InGaAsSb (space group Cc) | DFT (LDA) | unit cell volume 441.0 Å³ | number of formula units Z 4 | volume per atom 27.56 Å³